Simulation summary

Calculations on FeW$_{17}$S$_{36}$ (Amm2, no. 38) with r²SCAN+rVV10 (remark: the magnetic order is undecided) yield a total spin moment of 2.00 μB per formula unit.
Calculations on KTlInTiCl$_{6}$ (R3, no. 146) with DFT-HSE06 (remark: another spin order may be lower) yield a total spin moment per formula unit of 1.0 μB.
With r²SCAN+rVV10, we obtain for LaWB$_{4}$ (Pbam, no. 55) a magnetic moment per formula unit of 0.00 μB.
With DFT-HSE06, we obtain for Si$_{53}$B (F$\bar{4}$3m, no. 216) a net magnetic moment of 0.00 μB/formula unit.
With DFT (LDA), we obtain for PtCo$_{2}$Pd (P3m1, no. 156) (remark: another spin order may be lower) a total magnetic moment of 4.02 μB/formula unit.
With DFT-PBEsol, we obtain for CsInSn$_{2}$Te$_{6}$ (P1, no. 1) a magnetic moment per formula unit of 0.00 μB.
Calculations on YNb4Fe8 (P6/mmm) with DFT-r2SCAN yield a magnetic moment per formula unit of 0.00 μB.
With DFT-r2SCAN, we obtain for CuGe$_{2}$P$_{3}$ (Imm2, no. 44) a net magnetic moment of 0.00 μB/formula unit.
Calculations on Na$_{2}$FeF$_{5}$ (C2/c, no. 15) with DFT-HSE06 yield a total spin moment of 0.00 μB/formula unit.
With r²SCANh, we obtain for La$_{12}$Bi$_{3}$SbO$_{28}$ (C2/m, no. 12) a magnetic moment per formula unit of 0.00 μB.
Calculations on Na2O (Fm-3m) with r²SCAN+U yield a total spin moment of 0.00 μB per formula unit.
With r²SCAN+rVV10, we obtain for K$_{2}$BaSnTe$_{4}$ (I$\bar{4}$2m, no. 121) a total spin moment of 0.00 μB/formula unit.
Calculations on Ag$_{2}$Mn$_{3}$O$_{8}$ (R3m, no. 160) with r²SCAN+U yield a total spin moment per formula unit of 7.00 μB.
With r²SCAN+rVV10, we obtain for CoSi$_{2}$Bi (P$\bar{3}$m1, no. 164) a total spin moment of 0.00 μB per formula unit.
With DFT-r2SCAN, we obtain for Sc$_{3}$ZnC (Pm$\bar{3}$m, no. 221) a magnetic moment of 0.88 μB per formula unit.
With DFT (LDA), we obtain for Sc2TiLaO6 (R3) (remark: another spin order may be lower) a magnetic moment of 1.00 μB/formula unit.
With DFT-r2SCAN, we obtain for filled skutterudite LaFe$_{4}$Sb$_{12}$ a net moment per formula unit of 0.00 μB.
Calculations on double perovskite Ca$_{2}$CrWO$_{6}$ with DFT-r2SCAN yield a total magnetic moment per formula unit of 2.0 μB.
Calculations on KNaRu$_{2}$O$_{6}$ (C2/c, no. 15) with DFT-HSE06 (remark: not the ground state) yield a magnetic moment per formula unit of 2.0 μB.
With DFT-PBEsol, we obtain for CuGe$_{64}$ (R$\bar{3}$m, no. 166) a magnetic moment of 0.00 μB/formula unit.
With r²SCAN+rVV10, we obtain for Ag$_{2}$CuTaS$_{4}$ (Pmn2$_{1}$, no. 31) a net moment per formula unit of 0.00 μB.
With DFT-r2SCAN, we obtain for zinc-blende GeC (F-43m) a magnetic moment per formula unit of 0.00 μB.
Calculations on ZrOTe (P4/nmm, no. 129) with r²SCAN+rVV10 yield a magnetic moment per formula unit of 0.00 μB.
With DFT-r2SCAN, we obtain for Sc2MgHf (R-3m) a net moment of 0.00 μB per formula unit.
With DFT-r2SCAN, we obtain for Mo$_{2}$SiP (P$\bar{6}$m2, no. 187) a net magnetic moment per formula unit of 0.00 μB.
Calculations on TiRu$_{2}$Zn (Fm$\bar{3}$m, no. 225) with DFT-PBEsol yield a total spin moment of 0.00 μB/formula unit.
Calculations on Mg$_{3}$Mn$_{3}$In$_{2}$ (C2, no. 5) with DFT-PBE yield a magnetic moment per formula unit of 0.00 μB.
With r²SCAN+rVV10, we obtain for Al$_{5}$AsO$_{9}$ (P$\bar{3}$, no. 147) a total magnetic moment of 0.00 μB/formula unit.
Calculations on LiBi(CO3)2 (R-3) with DFT-r2SCAN yield a net magnetic moment of 0.00 μB per formula unit.
With DFT-HSE06, we obtain for MnCoPd2Fe8 (I4mm) (remark: another spin order may be lower) a net magnetic moment per formula unit of 30.37 μB.
With DFT-r2SCAN, we obtain for tungsten aluminum boride (I4$_{1}$/amd, no. 141) a net magnetic moment per formula unit of 0.00 μB.
With r²SCAN+U, we obtain for SrIn$_{2}$NpBr$_{8}$ (P2/m, no. 10) a net magnetic moment of 0.00 μB/formula unit.